* Ag2HgSF2 (Cmcm): r2SCAN shifted to the HSE06 gap theoretical optical absorption onset relative to E_g 0.84 eV, photon energy hν at the 10 per micron onset of direct absorption 3.92 eV, direct absorption coefficient at 589 nm 0.00 per μm, ideal solar conversion efficiency of a 0.5 micron thick PV cell without phonon-assisted absorption 2.7 %
* ordered CdSe0.75S0.25 (Pmn21, no. 31): r2SCAN+rVV10 shifted to the HSE06 gap theoretical optical absorption onset relative to E_g 0.04 eV, photon energy hν at the 10 per micron onset of direct absorption 3.15 eV, direct absorption coefficient at 589 nm 4.6 per μm, ideal solar conversion efficiency of a 0.5 micron thick PV cell without phonon-assisted absorption 26.9 %